{"formula": "Bi5SbTe9", "sg": "#8", "case": "sheet, 1 layer", "xc": "r2SCAN+D3(BJ)", "surface electron affinity [eV]": 4.3}
{"formula": "ordered In0.5Ga0.5Te", "case": "sheet, two layers, turned 180°, Te over Ga", "xc": "PBEsol+D3(BJ)", "remark": "doubtful", "electron affinity [eV]": 3.9}
{"formula": "InGaAlP3", "sg": "P3m1", "case": "(11-20) surface, 4.0 Å film", "xc": "WC", "surface electron affinity [eV]": 3.7}
{"formula": "ordered Mg0.2Zn0.8S(11-20) slab", "sg": "#160", "case": "7.8 Å film", "xc": "LDA", "surface electron affinity [eV]": 3.5}
{"formula": "BiSb3Se4Te2", "sg": "Pm", "case": "sheet, 1 layer", "xc": "HSE06@PBE", "surface electron affinity [eV]": 4.4}
{"formula": "ZrHf3O8", "sg": "Cmmm", "case": "(100) surface, 6.8 Å film", "xc": "r²SCAN", "surface electron affinity [eV]": 3.2}
{"formula": "InTe (indium monotelluride)", "case": "Cd-on-In substitution in a sheet, 1 in 18", "xc": "HSEsol", "remark": "doubtful", "electron affinity [eV]": 5.2}
{"formula": "InP (indium phosphide)", "case": "(110) face, 10.4 Å film", "observed": "surface electron affinity = 4.38 eV (single crystal, (110) face, photoelectric threshold minus gap)", "xc": "PBEsol", "surface electron affinity [eV]": 4.2}
{"formula": "ordered GaTe0.5Se0.5", "sg": "#156", "case": "sheet, 2 layers", "xc": "PBE+D3(BJ)", "remark": "doubtful", "surface electron affinity [eV]": 4.5}
{"formula": "beta-Ge3N4", "sg": "P63/m", "case": "(0001) surface, 6.2 Å film", "xc": "PBE+D3(BJ)", "surface electron affinity [eV]": 5.1}
{"formula": "PtSSe", "case": "sheet, -3% biaxial strain in its plane", "xc": "PBEsol", "electron affinity [eV]": 4.4}
{"formula": "ordered Ge0.75Si0.25(11-20) slab", "sg": "#160", "case": "10.0 Å film, hydrogen-capped", "xc": "PBEsol", "surface electron affinity [eV]": 3.4}